DFT results

| Crystal | Space group | Case | Theory | Long-wavelength refractive index (IPA) | Static birefringence Δn (IPA) | experimental value |
|---|---|---|---|---|---|---|
| triclinic BiLi3F6 | P-1 | gap: HSE06, wavelength: 589, thickness: 500 | r²SCAN with independent particles and HSE06's gap, at long wavelengths | 1.63 | 0.025 | - |
| KFeO2 | Pna21 | gap: own, wavelength: 589, thickness: 500 | r²SCAN+U with independent particles and r²SCAN+U's gap, at long wavelengths | 1.91 | 0.018 | - |
| beta-Mn2V2O7 | C2/m | gap: HSE06, wavelength: 589, thickness: 500 | r²SCAN+U with independent particles and HSE06's gap, at long wavelengths | 2.33 | 0.168 | - |
| cubic ZnTlF3 | Pm-3m | gap: HSE06, wavelength: 589, thickness: 500 | r²SCAN with independent particles and HSE06's gap, at long wavelengths | 1.82 | 0.000 | - |
| zinc silicate phase II | - | gap: HSE06, wavelength: 589, thickness: 500 | r²SCAN with independent particles and HSE06's gap, at long wavelengths | 1.73 | 0.015 | Zn2SiO4 (willemite, R-3): refractive index = 1.691 (at 589 nm), size of the birefringence = 0.03 (at 589 nm) |